Compound  Space group  System  Functional  Remark  Result  observed
SrZrSi2O7  Cmcm  -  SevenNet-l3i5+D3(BJ) (machine-learned potential)  -  lowest optical phonon at the zone centre (negative if imaginary) 66.54 cm⁻¹  -
Ti₅V₂  I4/mmm, tetragonal  -  PET-OMat-S (machine-learned potential)  -  lowest optical phonon at the zone centre (negative if imaginary) 58.19 cm⁻¹  -
GaAl₃AsSb₃  R3m, rhombohedral  -  GGA-PBEsol  -  lowest optical phonon at the zone centre (negative if imaginary) 39.43 cm⁻¹  -
ScInAl₂N₄  C2/m, monoclinic  under 6 GPa pressure  GGA-PBEsol  -  lowest optical phonon at the zone centre (negative if imaginary) 169.6 cm⁻¹; mean lattice thermal conductivity at 300 K 15.59 W/(m K); mean lattice thermal conductivity at 300 K with a single isotope of each element 15.60 W/(m K)  -
Cd₂SnS₂Se  P3m1, trigonal  at the lattice parameters of Pb₂SnS₂Se  PET-OMat-S (machine-learned potential)  doubtful: a control may not isolate what it is meant to, or may not be quite as described  lowest optical phonon at the zone centre (negative if imaginary) -30.13 cm⁻¹  -
Cd₄HgS₄Te  Imm2, orthorhombic  +2% (001) biaxial strain, out-of-plane dimension fixed  PET-OMat-S (machine-learned potential)  -  lowest optical phonon at the zone centre (negative if imaginary) 28.03 cm⁻¹  -
BaBeAsH  P3m1, trigonal  -  MACE-MPA-0 (machine-learned potential)  -  lowest optical phonon at the zone centre (negative if imaginary) 118.7 cm⁻¹  -
SrCa₃Te₂S₂  Cmmm, orthorhombic  biaxial ε∥ = -0.75%, (001) plane  r2SCAN meta-GGA  -  lowest optical phonon at the zone centre (negative if imaginary) 39.90 cm⁻¹; mean electronic relative permittivity 5.194; long-wavelength refractive index (mean over directions) 2.279  -
ScNb₃Zr₂  P6̄2m, hexagonal  -  SevenNet-l3i5 (machine-learned potential)  -  lowest optical phonon at the zone centre (negative if imaginary) 62.98 cm⁻¹  -
Sr₂PtH₄  I4/mmm, tetragonal  biaxial ε∥ = -2%, (001) plane  SevenNet-l3i5 (machine-learned potential)  -  lowest optical phonon at the zone centre (negative if imaginary) 72.50 cm⁻¹  -
Cd2SiGeP3Sb  P1  -  PET-MAD-S 1.6+D3(BJ) (machine-learned potential)  -  lowest optical phonon at the zone centre (negative if imaginary) 52.99 cm⁻¹  -
Ru₄NiPd₃Si₄  I4̄2m, tetragonal  -  PET-OMat-S (machine-learned potential)  -  lowest optical phonon at the zone centre (negative if imaginary) 48.30 cm⁻¹  -
ferroelectric LiNbO3  R3c  +3.6% shear strain between [0001] and [1-100]  GGA-PBEsol  -  lowest optical phonon at the zone centre (negative if imaginary) 147.7 cm⁻¹; mean electronic relative permittivity 5.416; long-wavelength refractive index (mean over directions) 2.327  unstrained LiNbO3 (R3c): electronic permittivity = 4.5 (single crystal, at 1060 nm, square of refractive index at 1.06 um); unstrained LiNbO3 (trigonal, R3c): refractive index = 2.286 (at 633 nm)
Pb₃SnS₄  Amm2, orthorhombic  -  rVV10  -  lowest optical phonon at the zone centre (negative if imaginary) -39.18 cm⁻¹  -
Sr3La3AlGa2Si3  C2  -  PET-OMat-S (machine-learned potential)  -  lowest optical phonon at the zone centre (negative if imaginary) 74.49 cm⁻¹  -
Ta₂Si  P3̄m1, trigonal  -3% (101̄0) biaxial strain, out-of-plane dimension fixed  HSE06 hybrid DFT  -  lowest optical phonon at the zone centre (negative if imaginary) 129.1 cm⁻¹  -